Calculated properties

r2SCAN+rVV10 predicts that Cs₂Ge₃Cl₈ [C2/m, no. 12] has a distance to the next valence band of 0.29 eV.